Formula; Space group; Method; Result
AgRh4Ti5; No. 123; DFT-r2SCAN; "cell volume V 152.0 Å³; number of atoms in the cell 10"
Pd2Ni5IrSi8; No. 8; DFT-r2SCAN; volume of the conventional unit cell (32 atoms) 415.6 Å³
L11 NiCu; -; DFT-PBEsol; cell volume (hexagonal axes, Z = 3) 64.64 Å³
ordered GaP0.25As0.75; No. 121; DFT-PBEsol; "volume of the unit cell 351.9 Å³; number of atoms in the cell 16"
layered perovskite strontium pyroniobate; No. 36; DFT-PBEsol; "volume of the unit cell 604.1 Å³; number of atoms in the cell 44"
cerium phosphate; No. 14; BLYP; "cell volume V 320.6 Å³; number of atoms in the cell 24"
ordered Mg0.5Zn0.5SnO2; No. 123; RPBE; "volume of the unit cell 115.0 Å³; number of atoms in the cell 8"
cesium selenide; No. 123; rev-vdW-DF2; cell volume (Z = 3) 441.8 Å³
Mn3CrO8; No. 186; r²SCAN+U; "unit cell volume 243.1 Å³; number of atoms in the cell 24"
Bi3TeS2; No. 164; r²SCAN+D4; "unit cell volume (Z = 2) 361.4 Å³; volume per atom 30.12 Å³"
Sc4CoPd2Zn; No. 166; PET-OMat-S (machine-learned potential); "unit-cell volume (hexagonal axes) 423.8 Å³; number of formula units Z 3"
CoZnSn; No. 11; DFT-r2SCAN; unit-cell volume (6 atoms) 99.90 Å³